DFT results

We ran r2SCAN+rVV10 on Hg4Te3Se (P-4m2) (remark: only rough, in a semimetal) and found that its middle principal plasma frequency normalised by the highest is 1.
When Li4Pd2GeTe (P-4m2) is calculated with r2SCAN+rVV10, the middle principal plasma frequency normalised by the highest is 1, the solar-weighted absorptance of a planar surface is 51 %, the daylight transmittance at a film thickness of 10 nm is 47 %, the plasmonic figure of merit −ε′/ε″ at 633 nm is 0.00, the reflectance (633 nm) is 35 % and the absolute reflectance anisotropy between polarizations at 633 nm is 11 points.